DFT results

Ag1 Br5 Hg1 K1 in C2/c was studied in r2SCAN+rVV10, where its unit cell volume (32 atoms) equals 1034 Å³ and its volume per atom equals 32.32 Å³.
Within PBEsol, Ca2 Cu1 N1 Sr1 in P4/mmm is found to have a volume of the unit cell of 117.6 Å³, a number of atoms in the cell of 5 and a volume per atom of 23.52 Å³.
Within LDA, Co2 Mn1 Pb1 in Fm-3m is found to have a unit cell volume of 210.1 Å³ and a number of formula units Z of 4.
NiAs-type IrTe was studied in r2SCAN+rVV10, where its conventional cell volume (4 atoms) equals 80.20 Å³ and its volume per atom equals 20.05 Å³.
Ge1 Ir1 Ti1 in Pnma was studied in r2SCAN, where its volume of the unit cell (12 atoms) equals 182.8 Å³.
Within r2SCAN, Ga2Al3P5 in Cm is found to have a unit-cell volume (20 atoms) of 408.9 Å³.
Al1 F5 Na2 in P4/mmm was studied in r2SCAN+rVV10, where its unit-cell volume (8 atoms) equals 103.3 Å³.
Within PET-OMat-S (machine-learned potential), Co2 Ir12 Ni1 in I4/m is found to have a cell volume of 414.7 Å³ and a number of formula units Z of 2.
Within PBE+D3, B1 Ga2 P3 in P3m1 is found to have a unit cell volume (6 atoms) of 105.3 Å³ and a volume per atom of 17.55 Å³.
Within r2SCAN, nickel monoboride in C2/m is found to have a volume of the conventional unit cell of 69.66 Å³, a number of atoms in the cell of 8 and a volume per atom of 8.708 Å³.
silver selenate in Fddd was studied in HSE06, where its cell volume V (56 atoms) equals 858.5 Å³.
As2 Bi1 Ga2 In1 in P3m1 was studied in PET-OMAD-S (machine-learned potential), where its volume of the unit cell equals 162.8 Å³ and its number of formula units Z equals 1.
Within r2SCAN, orthorhombic AgCNS in Pnnm is found to have a conventional cell volume (Z = 4) of 320.7 Å³.
Within LDA, chalcopyrite BeSiP2 is found to have a cell volume V of 258.2 Å³, a number of atoms in the cell of 16 and a volume per atom of 16.13 Å³.
Cs1 F6 Ga1 Mg1 in Imma was studied in r2SCAN, where its cell volume V (Z = 4) equals 537.1 Å³.
Within PBE, Sr2Hg4CdIn in R-3m is found to have a unit cell volume (hexagonal axes, 24 atoms) of 667.9 Å³.
La1 N1 Ni1 Si1 in P4/nmm was studied in PBEsol, where its cell volume equals 119.2 Å³, its number of atoms in the cell equals 8 and its volume per atom equals 14.90 Å³.
Within SevenNet-0 (machine-learned potential), Hg1 Mg4 O5 in C2/m is found to have a unit cell volume of 216.6 Å³, a number of formula units Z of 2 and a volume per atom of 10.83 Å³.
Cd5 S1 Se5 Zn1 in R3 was studied in HSE06, where its cell volume (hexagonal axes, Z = 3) equals 984.9 Å³.
Within PBEsol, Ba2 Cu1 Ir1 O6 in I4/m is found to have a cell volume V of 261.7 Å³, a number of formula units Z of 2 and a volume per atom of 13.08 Å³.
Within r2SCAN+rVV10, As1 Ni3 Sr4 in Pmm2 is found to have a volume of the conventional unit cell of 207.1 Å³ and a number of atoms in the cell of 8.
Al4 Nb1 V2 in I4/mmm was studied in r2SCAN, where its conventional cell volume (14 atoms) equals 214.6 Å³.
Within PET-OMAD-S (machine-learned potential), thallium monoselenide in I4/mcm is found to have a unit cell volume of 439.9 Å³, a number of atoms in the cell of 16 and a volume per atom of 27.50 Å³.
Within r2SCAN, Pd2 Ti1 in Immm is found to have a cell volume (Z = 2) of 91.08 Å³ and a volume per atom of 15.18 Å³.
Within MACE-MPA-0 (machine-learned potential), As3 Ga4 P1 in P-43m is found to have a cell volume V of 183.1 Å³, a number of formula units Z of 1 and a volume per atom of 22.89 Å³.
Within MS-B86bl, Cu1 Sb2 in Pnnm is found to have a conventional cell volume (6 atoms) of 136.4 Å³.
C3 Sb3 Ti2 Zr4 in C2/c was studied in r2SCAN, where its cell volume equals 817.0 Å³ and its number of formula units Z equals 4.
Cs1 H6 K1 O6 Sn1 in R3 was studied in PBEsol, where its unit cell volume (hexagonal axes) equals 510.3 Å³, its number of formula units Z equals 3 and its volume per atom equals 11.34 Å³.
Zr3ScAu4 in I4mm was studied in HSE06, where its unit-cell volume (16 atoms) equals 317.5 Å³.
Within r2SCAN, B4 zinc oxide is found to have a cell volume of 47.24 Å³ and a number of formula units Z of 2.
Within r2SCAN+rVV10, strontium stannate in P63mc is found to have a volume of the conventional unit cell of 160.1 Å³ and a number of formula units Z of 2.
Al1 As1 B5 Sb5 in Pm was studied in r2SCAN, where its volume of the unit cell (12 atoms) equals 228.1 Å³ and its volume per atom equals 19.00 Å³.